Computed values

Formula	Space group	System	Functional	Result
Sr5Sn2Te2	Cmce	-	r2SCAN+rVV10	EFG tensor eigenvalue V_zz for Sn 22.8 ×10²¹ V/m²; η of the EFG at Sn 0.13; EFG tensor eigenvalue V_zz for Te -2.41 ×10²¹ V/m²; η of the EFG at Te 0.24
Hf3Ti3NiSb2	P-62m	-	DFT-r2SCAN	density of states at the Fermi level with spin-orbit coupling 0.46 per eV per atom
NbPd6Tl	P4/mmm	-	DFT-r2SCAN	volume 16 Å³/atom
V3Fe	Pm-3n	Mn substituting for Fe, 1 in 8	DFT-r2SCAN	lattice parameter along the a axis 4.617 Å; avg. dopant–NN distance (12 neighbors) 2.583 Å; volume change per atom 0.173 %
olivine-type Mg2SnSe4	-	-	r2SCAN+rVV10	EFG tensor eigenvalue V_zz for Sn -2.49 ×10²¹ V/m²; η of the EFG at Sn 0.61
diyttrium tricarbonate (Y2(CO3)3)	I213	O_i center	DFT-HSE06	charge-state transition level (+/2+) referenced to the VBM 0.37 eV; charge-state transition level (+/2+) under the CBM 7.36 eV; charge-state transition level (0/+) referenced to the VBM 1.78 eV; charge-state transition level (0/+) under the CBM 5.95 eV
Ba2PtAgN	P4/mmm	-	r2SCAN+rVV10	EFG tensor eigenvalue V_zz for Ba -20.8 ×10²¹ V/m²; η of the EFG at Ba 0.17; abs(C_Q) for Ba 119 MHz; highest ν_NQR(Ba) 59.7 MHz; EFG tensor eigenvalue V_zz for Ag -4.73 ×10²¹ V/m²; η of the EFG at Ag 0.00
In3Ga4Sn	Pmmn	-	DFT-r2SCAN	4p-projected electron count per Ga site in the occupied bands 2.0; occupied Ga 4p band center relative to the Fermi level -3.80 eV; 5s-projected electron count per Sn site in the occupied bands 1.6; occupied Sn 5s band center relative to the Fermi level -6.27 eV; 5p-projected electron count per Sn site in the occupied bands 2.1; occupied Sn 5p band center relative to the Fermi level -3.32 eV